1. amorphous MgAl2O4, interstitial C, mean over sites: DFT-HSE06 (remark: this method failed its lab check; a learned potential made the glass) U_eff = E(q+1) + E(q−1) − 2E(q) at q = +2 2.71 eV, U_eff = E(q+1) + E(q−1) − 2E(q) at q = +1 -0.43 eV, U_eff = E(q+1) + E(q−1) − 2E(q) at q = 0 0.40 eV, U_eff = E(q+1) + E(q−1) − 2E(q) at q = -1 0.88 eV, U_eff = E(q+1) + E(q−1) − 2E(q) at q = -2 -0.16 eV
2. amorphous zirconium-aluminum-oxygen (18.2 at.% Zr, 18.2 at.% Al and 63.6 at.% O), holes trapped by the film itself, site-averaged: DFT-HSE06 (remark: this method failed its lab check; a learned potential made the glass) U_eff = E(q+1) + E(q−1) − 2E(q) at q = +1 -0.49 eV
3. amorphous yttrium-oxygen (40 at.% Y and 60 at.% O), silver interstitial, site-averaged: DFT-HSE06 (remark: this method failed its lab check; a learned potential made the glass) U_eff = E(q+1) + E(q−1) − 2E(q) at q = +2 0.26 eV, U_eff = E(q+1) + E(q−1) − 2E(q) at q = +1 2.80 eV, U_eff = E(q+1) + E(q−1) − 2E(q) at q = 0 -0.45 eV